DFT results

formula  symmetry  functional  result
Sc6AsTe3S2  C2/m  r²SCAN  EFG tensor eigenvalue Vzz for As -0.36 ×10²¹ V/m²; EFG asymmetry parameter η at the As site 0.21; magnitude of the As quadrupole coupling constant 2.72 MHz; highest As NQR frequency 1.37 MHz; EFG tensor eigenvalue Vzz for S -0.88 ×10²¹ V/m²; EFG asymmetry parameter η at the S site 0.03
orthorhombic La5IrSb2  Pnma, orthorhombic  r2SCAN+rVV10  EFG tensor eigenvalue Vzz for Sb -5.59 ×10²¹ V/m²; EFG asymmetry parameter η at the Sb site 0.12; magnitude of the Sb quadrupole coupling constant 73.4 MHz; highest Sb NQR frequency 22.0 MHz
cubic FePd6Bi  Fm-3m, cubic  r²SCAN  EFG tensor eigenvalue Vzz for Fe -3.44 ×10²¹ V/m²; EFG asymmetry parameter η at the Fe site 0.00; EFG tensor eigenvalue Vzz for Pd 8.09 ×10²¹ V/m²; EFG asymmetry parameter η at the Pd site 0.81; magnitude of the Pd quadrupole coupling constant 129 MHz; highest Pd NQR frequency 35.2 MHz
orthorhombic Er2FeC4  Ibam, orthorhombic  r²SCAN  EFG tensor eigenvalue Vzz for Fe -7.77 ×10²¹ V/m²; EFG asymmetry parameter η at the Fe site 0.38
BaOs2P2  I4/mmm  r²SCAN  EFG tensor eigenvalue Vzz for Ba -12.3 ×10²¹ V/m²; EFG asymmetry parameter η at the Ba site 0.00; magnitude of the Ba quadrupole coupling constant 70.0 MHz; highest Ba NQR frequency 35.0 MHz; EFG tensor eigenvalue Vzz for P -2.19 ×10²¹ V/m²; EFG asymmetry parameter η at the P site 0.00
monoclinic NaCl2F8  C2/c, monoclinic  r²SCAN  EFG tensor eigenvalue Vzz for Na 0.36 ×10²¹ V/m²; EFG asymmetry parameter η at the Na site 0.04; magnitude of the Na quadrupole coupling constant 0.901 MHz; highest Na NQR frequency 0.451 MHz; EFG tensor eigenvalue Vzz for Cl -57.2 ×10²¹ V/m²; EFG asymmetry parameter η at the Cl site 0.04
La3MnFeS7  P63  r²SCAN  EFG tensor eigenvalue Vzz for La 10.5 ×10²¹ V/m²; EFG asymmetry parameter η at the La site 0.72; magnitude of the La quadrupole coupling constant 52.5 MHz; highest La NQR frequency 10.6 MHz; EFG tensor eigenvalue Vzz for Mn -0.54 ×10²¹ V/m²; EFG asymmetry parameter η at the Mn site 0.00
triclinic C26H14F4I2N6  P-1, triclinic  r2SCAN+rVV10  EFG tensor eigenvalue Vzz for I 130 ×10²¹ V/m²; EFG asymmetry parameter η at the I site 0.10; magnitude of the I quadrupole coupling constant 2165 MHz; highest I NQR frequency 648 MHz
CaPdPt2Si2  P-3m1  r²SCAN  EFG tensor eigenvalue Vzz for Ca -0.73 ×10²¹ V/m²; EFG asymmetry parameter η at the Ca site 0.00; magnitude of the Ca quadrupole coupling constant 0.719 MHz; highest Ca NQR frequency 0.154 MHz; EFG tensor eigenvalue Vzz for Pd 2.60 ×10²¹ V/m²; EFG asymmetry parameter η at the Pd site 0.00
hexagonal Ba3Te2O9  P63/mmc, hexagonal  r²SCAN  EFG tensor eigenvalue Vzz for Te 8.46 ×10²¹ V/m²; EFG asymmetry parameter η at the Te site 0.00
(C4H4N2)(C6H2O2F4)  P-1  r2SCAN+rVV10  EFG tensor eigenvalue Vzz for O 15.9 ×10²¹ V/m²; EFG asymmetry parameter η at the O site 0.57; magnitude of the O quadrupole coupling constant 9.82 MHz; highest O NQR frequency 2.79 MHz; EFG tensor eigenvalue Vzz for N -9.17 ×10²¹ V/m²; EFG asymmetry parameter η at the N site 0.46
beta-Hf2O(PO4)2  -  r²SCAN  EFG tensor eigenvalue Vzz for Hf -29.3 ×10²¹ V/m²; EFG asymmetry parameter η at the Hf site 0.08; magnitude of the Hf quadrupole coupling constant 2388 MHz; highest Hf NQR frequency 511 MHz; EFG tensor eigenvalue Vzz for P 2.69 ×10²¹ V/m²; EFG asymmetry parameter η at the P site 0.82
monoclinic Ta2PtSe4S2  C2/m, monoclinic  r2SCAN+rVV10  EFG tensor eigenvalue Vzz for Ta -11.5 ×10²¹ V/m²; EFG asymmetry parameter η at the Ta site 0.96; magnitude of the Ta quadrupole coupling constant 884 MHz; highest Ta NQR frequency 171 MHz; EFG tensor eigenvalue Vzz for S 7.45 ×10²¹ V/m²; EFG asymmetry parameter η at the S site 0.77
monoclinic Na2Hg(SO4)2  C2/c, monoclinic  r²SCAN  EFG tensor eigenvalue Vzz for Na 0.62 ×10²¹ V/m²; EFG asymmetry parameter η at the Na site 0.87; magnitude of the Na quadrupole coupling constant 1.55 MHz; highest Na NQR frequency 0.868 MHz; EFG tensor eigenvalue Vzz for S 1.14 ×10²¹ V/m²; EFG asymmetry parameter η at the S site 0.98
orthorhombic YPd4Sn  Pbam, orthorhombic  r²SCAN  EFG tensor eigenvalue Vzz for Y -8.14 ×10²¹ V/m²; EFG asymmetry parameter η at the Y site 0.30; EFG tensor eigenvalue Vzz for Sn 15.3 ×10²¹ V/m²; EFG asymmetry parameter η at the Sn site 0.80
rhombohedral Yb2MgOsO6  R-3, rhombohedral  r²SCAN  EFG tensor eigenvalue Vzz for Mg 0.68 ×10²¹ V/m²; EFG asymmetry parameter η at the Mg site 0.05; magnitude of the Mg quadrupole coupling constant 3.27 MHz; highest Mg NQR frequency 0.981 MHz; EFG tensor eigenvalue Vzz for O 5.35 ×10²¹ V/m²; EFG asymmetry parameter η at the O site 0.42
tetragonal Zr2Co2Ir2ZnIn  P-4m2, tetragonal  r²SCAN  EFG tensor eigenvalue Vzz for Co -0.53 ×10²¹ V/m²; EFG asymmetry parameter η at the Co site 0.25; magnitude of the Co quadrupole coupling constant 5.36 MHz; highest Co NQR frequency 1.14 MHz; EFG tensor eigenvalue Vzz for Zn 0.41 ×10²¹ V/m²; EFG asymmetry parameter η at the Zn site 0.00
orthorhombic Nb5Ru6Sn  Immm, orthorhombic  r²SCAN  EFG tensor eigenvalue Vzz for Sn -4.69 ×10²¹ V/m²; EFG asymmetry parameter η at the Sn site 0.25
monoclinic Pd8ZnAs2  Cm, monoclinic  r²SCAN  EFG tensor eigenvalue Vzz for Zn 4.72 ×10²¹ V/m²; EFG asymmetry parameter η at the Zn site 0.15; magnitude of the Zn quadrupole coupling constant 13.9 MHz; highest Zn NQR frequency 4.16 MHz; EFG tensor eigenvalue Vzz for As -4.30 ×10²¹ V/m²; EFG asymmetry parameter η at the As site 0.80
trigonal Pt2ZnAl2  P-3m1, trigonal  r²SCAN  EFG tensor eigenvalue Vzz for Zn 6.49 ×10²¹ V/m²; EFG asymmetry parameter η at the Zn site 0.00; magnitude of the Zn quadrupole coupling constant 19.1 MHz; highest Zn NQR frequency 5.74 MHz; EFG tensor eigenvalue Vzz for Al -2.38 ×10²¹ V/m²; EFG asymmetry parameter η at the Al site 0.00
orthorhombic SrIn4Ge2  Cmmm, orthorhombic  r²SCAN  EFG tensor eigenvalue Vzz for Sr 4.58 ×10²¹ V/m²; EFG asymmetry parameter η at the Sr site 0.06; magnitude of the Sr quadrupole coupling constant 33.8 MHz; highest Sr NQR frequency 5.63 MHz; EFG tensor eigenvalue Vzz for Ge 3.84 ×10²¹ V/m²; EFG asymmetry parameter η at the Ge site 0.11
C8H3F2NO  P212121  r2SCAN+rVV10  EFG tensor eigenvalue Vzz for O -19.2 ×10²¹ V/m²; EFG asymmetry parameter η at the O site 0.37; magnitude of the O quadrupole coupling constant 11.9 MHz; highest O NQR frequency 3.48 MHz; EFG tensor eigenvalue Vzz for N -8.44 ×10²¹ V/m²; EFG asymmetry parameter η at the N site 0.05
tetragonal Mn2Pt9Sn  P4/mmm, tetragonal  r²SCAN  EFG tensor eigenvalue Vzz for Mn -0.26 ×10²¹ V/m²; EFG asymmetry parameter η at the Mn site 0.00; magnitude of the Mn quadrupole coupling constant 2.05 MHz; highest Mn NQR frequency 0.615 MHz; EFG tensor eigenvalue Vzz for Sn 1.80 ×10²¹ V/m²; EFG asymmetry parameter η at the Sn site 0.00
orthorhombic ordered Hg0.5Cd0.5Te  Pbcn, orthorhombic  r2SCAN+rVV10  EFG tensor eigenvalue Vzz for Cd 1.05 ×10²¹ V/m²; EFG asymmetry parameter η at the Cd site 0.07; EFG tensor eigenvalue Vzz for Te 33.3 ×10²¹ V/m²; EFG asymmetry parameter η at the Te site 0.43